With r2SCAN+rVV10 shifted to the HSE06 gap, we obtain for Y2SeS2 (space group Immm, no. 71) a direct absorption onset at α = 1 μm⁻¹ of 3.13 eV, a theoretical optical absorption onset relative to Eg of 0.45 eV, a direct absorption onset at α = 10 μm⁻¹ of 3.55 eV, a linear absorption coefficient (direct transitions, 589 nm) of 0.00 per μm and a theoretical maximum power conversion efficiency of a 0.5 μm thick solar cell from direct absorption of 2.6 %. With HSE06 hybrid DFT, we obtain for CaFe2Si4O12 (space group C2, no. 5) a theoretical lowest direct bandgap of 4.10 eV. Calculations on Fr2KGdBr6 (space group Fm-3m, no. 225) with r2SCAN+rVV10 yield an absolute local spin moment on Gd including SOC of 6.93 μ_B and a net μ_spin (SOC) of 6.97 μB per formula unit. With r2SCAN+U, we obtain for Mg27Ni8TcO36 (space group P4/mmm, no. 123) an enthalpy of formation of -2.57 eV/atom. Calculations on an isolated sheet of silver tricyanomethanide (space group Ima2, no. 46) (1L nanosheet) with r2SCAN+D3(BJ) yield a cleavage energy Ecl of 0.30 J/m². With r2SCAN meta-GGA, we obtain for BaRh2P4 (space group I4/mmm) a C_abs/V of a small sphere in water (400–700 nm) of 20 μm²/μm³ and a C_abs/V of a small sphere in water (700–1350 nm) of 8.3 μm²/μm³. With r2SCAN meta-GGA, we obtain for Hf4ZrGa (space group C2/m, no. 12) a C_abs/V of a small sphere in water (400–700 nm) of 15 μm²/μm³ and a C_abs/V of a small sphere in water (700–1350 nm) of 4.1 μm²/μm³. With r2SCAN+U+rVV10, we obtain for Cs2TlMnCl6 (space group Fm-3m, no. 225) a maximum local spin magnetic moment μ_spin within a sphere of 4.27 μ_B. With rev-vdW-DF2, we obtain for laitakarite (Bi4Se3) (space group R-3m, no. 166) a total magnetic moment per atom of 0.00 μB per atom. Calculations on C9H11BO4 (space group P-1, no. 2) with HSE06 hybrid DFT yield a theoretical lowest direct bandgap of 4.69 eV and a theoretical band-gap energy (incl. SOC) of 4.68 eV. Calculations on a neutral N vacancy in GaBNP (space group Pmc2_1, no. 26) (supercell of 32 atoms) with r2SCAN meta-GGA (remark: doubtful: the result may have an error that comes from the set-up or the analysis) yield an avg. 1NN radial relaxation around the defect (+ outward, − inward) of 0.430 Å. With r2SCAN+U+rVV10, we obtain for Fe2ScI8 (space group C2/m, no. 12) an enthalpy of formation of -0.67 eV/atom.